First-principles data

Ca5Al5Bi (P-6m2, #187) by r2SCAN => elastic tensor component C11 81.7 GPa, elastic tensor component C12 27.3 GPa, elastic tensor component C13 21.6 GPa, elastic tensor component C33 85.0 GPa, elastic tensor component C44 19.6 GPa
PtSbSe (P2_13, #198) by r2SCAN => theoretical E_gap 0.00 eV